O<sub>8</sub>P<sub>2</sub>SrZr in P-1, triclinic; DFT (r2SCAN); C24: -9.1 GPa; C25: -3.7 GPa; C26: 10.1 GPa; C34: -14.0 GPa; C35: 19.9 GPa; C36: -0.1 GPa